We ran r2SCAN+rVV10 with HSE06 band edges on an O vacancy in orthorhombic Hg2GeO4 [Fddd] (equilibrated with the crystal's decomposition phases) (remark: further charges may be stable) and found that its formation energy at the VBM for charge state +2 is -1.47 eV, its formation energy at the VBM for charge state +1 is 0.31 eV and its formation energy at the VBM for charge state 0 is 1.52 eV.
When N on Al's site in ScAlN2 [Pmc21] (in the growth that favours it most) is calculated with r2SCAN with HSE06 band edges, the formation energy at the VBM for charge state +2 is 3.44 eV, the formation energy at the VBM for charge state +1 is 4.96 eV, the formation energy at the VBM for charge state 0 is 6.26 eV, the formation energy at the VBM for charge state -1 is 8.82 eV, the formation energy at the VBM for charge state -3 is 13.95 eV and the formation energy at the VBM for charge state -4 is 17.04 eV.
We ran r2SCAN+rVV10 with HSE06 band edges on Zn replacing Ga in rhombohedral Ga2MgSe2S2 [R-3m] (optimal growth conditions for forming the defect) and found that its formation energy at the VBM for charge state +1 is 0.34 eV, its formation energy at the VBM for charge state 0 is 0.84 eV and its formation energy at the VBM for charge state -1 is 1.50 eV.
We ran r2SCAN with HSE06 band edges on N on As's site in Ta4Co5As5 [I-4] (site 8g at 0.09 0.21 0.75, in the growth that favours it most) and found that its formation energy at the VBM for charge state -4 is 11.74 eV.
We ran r2SCAN with HSE06 band edges on a Mg vacancy in tetragonal TiMgCu2S4 [I-42m] (optimal growth conditions for forming the defect) (remark: further charges may be stable) and found that its formation energy at the VBM for charge state 0 is 1.97 eV, its formation energy at the VBM for charge state -1 is 2.35 eV and its formation energy at the VBM for charge state -2 is 2.71 eV.
We ran r2SCAN with HSE06 band edges on F replacing O in tetragonal TiBaO3 (1b lattice site, (x, y, z) = (0.5, 0.5, 0.04), growth limit where this defect forms most easily) (remark: further charges may be stable; By its imaginary polar vibration the perfect crystal would distort at 0 K, and these numbers are for the undistorted form) and found that its formation energy at the VBM for charge state 0 is 0.17 eV.
When a Se-on-Te antisite defect in tetragonal ordered BeTe0.5Se0.5 [I-42d] (optimal growth conditions for forming the defect) is calculated with r2SCAN with HSE06 band edges, the formation energy at the VBM for charge state 0 is 0.05 eV.
We ran r2SCAN+rVV10 with HSE06 band edges on Re replacing Mo in 2H-MoSe2 (optimal growth conditions for forming the defect) (remark: The perfect crystal gains by a distortion that a defect or a carrier set off in another calculation, so it is probably unstable at 0 K, and these numbers are for the undistorted form) and found that its formation energy at the VBM for charge state +1 is -0.03 eV, its formation energy at the VBM for charge state 0 is 0.94 eV and its formation energy at the VBM for charge state -1 is 2.32 eV.
We ran r2SCAN+rVV10 with HSE06 band edges on Zn on Mg's site in MgCdZn2Te4 [I-42m] (in the growth that favours it most) and found that its formation energy at the VBM for charge state +2 is 0.89 eV and its formation energy at the VBM for charge state 0 is -0.04 eV.
When F on O's site in Ba4Ga2O7 [P21/c] (site 4e at 0.01 0.66 0.18, in the growth that favours it most) is calculated with r2SCAN with HSE06 band edges, the formation energy at the VBM for charge state +1 is -2.11 eV and the formation energy at the VBM for charge state -1 is 5.77 eV.
We ran r2SCAN with HSE06 band edges on a Sr self-interstitial in brownmillerite In2Sr2O5 [Ima2] (optimal growth conditions for forming the defect) (remark: further charges may be stable) and found that its formation energy at the VBM for charge state +2 is -1.24 eV.
When Li replacing Zn in orthorhombic AlGaZnO4 [Imma] (optimal growth conditions for forming the defect) is calculated with r2SCAN with HSE06 band edges (remark: further charges may be stable), the formation energy at the VBM for charge state +1 is 2.24 eV, the formation energy at the VBM for charge state 0 is 2.11 eV and the formation energy at the VBM for charge state -1 is 3.13 eV.